First-principles data

Calculations on the (100) surface of ordered SnSe1.5S0.5 (space group P-1, #2) (3 Se termination above S, from the bulk band edges) with r²SCAN+rVV10 yield a surface ionization energy of 6.4 eV.

With DFT (r2SCAN), we obtain for the (10-2) surface of MgAlH5 (space group P21/c) a surface ionization energy of 5.5 eV.

Calculations on the (001) surface of Rb2CdOF2 (space group Immm) with DFT (r2SCAN) yield a surface ionization energy of 4.2 eV.

Calculations on the (01-12) surface of LiZr2(AsO4)3 (space group R-3c) (ending in half a plane of Li over O, from the bulk band edges) with DFT (r2SCAN) yield a surface ionization energy of 8.4 eV.

With hybrid DFT (HSE06), we obtain for the (001) surface of BaPd2O3 (space group I41/amd, #141) (a half layer of Pd termination above BaO3, from the bulk band edges) a surface ionization energy of 4.6 eV.

Calculations on the (001) surface of C18H32MnN2O8P2 (space group P-1, #2) (H termination above CH4, C3H2 (out of C3H3), 2 H (out of H2N), PO (out of HPO) and O, from the bulk band edges) with r²SCAN+rVV10 yield a surface ionization energy of 4.7 eV.

With DFT (r2SCAN), we obtain for the (100) surface of RhSi3P3 (space group P21, #4) (a half layer of Si termination above Si2P, from the bulk band edges) a surface ionization energy of 5.6 eV.

With hybrid DFT (HSE06), we obtain for the (201) surface of As2TeSe2 (space group C2/m, #12) (Se termination above Se and AsTe, from the bulk band edges) a surface ionization energy of 5.4 eV.

With hybrid DFT (HSE06), we obtain for the (10-1) surface of Y2CuFeO6 (space group P21/c, #14) (2 O termination above O, from the bulk band edges) a surface ionization energy of 6.3 eV.

Calculations on the (10-14) surface of AgAsSe2 (space group R-3m, #166) (AgAsSe2 termination above AgAsSe2, from the bulk band edges) with hybrid DFT (HSE06) yield a surface ionization energy of 4.5 eV.

Calculations on the (110) surface of Bi2TiO5 (space group Cmc21, #36) (Bi termination above O, from the bulk band edges) with DFT (r2SCAN) yield a surface ionization energy of 5.8 eV.

Calculations on the (011) surface of C13H10CdFNO5 (space group P-1, #2) (H termination above CH2, from the bulk band edges) with hybrid DFT (HSE06) yield a surface ionization energy of 7.0 eV.

Calculations on the (100) surface of LaAl3Te6 (space group P4/ncc, #130) with r²SCAN+rVV10 yield a surface ionization energy of 5.8 eV.

With r²SCAN+rVV10, we obtain for the (110) surface of Cd2SbAs2I (space group C2/c, #15) a surface ionization energy of 5.1 eV.

With r²SCAN+U, we obtain for the (110) surface of BiNiO3 (space group P21/m, #11) (O termination above O and 2 Ni, from the bulk band edges) a surface ionization energy of 6.9 eV.

Calculations on the (100) surface of C14H16CdN2O6S (space group C2/c, #15) (2 H termination above C2H, H and H, from the bulk band edges) with r²SCAN+rVV10 yield a surface ionization energy of 5.3 eV.

Calculations on the (11-20) surface of MgZn3Se3Te (space group P3m1, #156) (6.2 Å thick) with HISS yield a surface ionization energy of 6.4 eV.

With r²SCAN+rVV10, we obtain for the (100) surface of CsP7 (space group Pbcm, #57) (P termination above 2 P, from the bulk band edges) a surface ionization energy of 4.3 eV.

Calculations on the (010) surface of NaAlF4 (space group Cmcm, #63) with DFT (r2SCAN) yield a surface ionization energy of 8.2 eV.

Calculations on the (01-12) surface of Ba3MgPtO6 (space group R-3c, #167) (O termination above Ba, from the bulk band edges) with DFT (r2SCAN) yield a surface ionization energy of 4.2 eV.

Calculations on the (0001) surface of GeAs2Se4 (space group R-3m) with r²SCAN+D4 yield a surface ionization energy of 5.3 eV.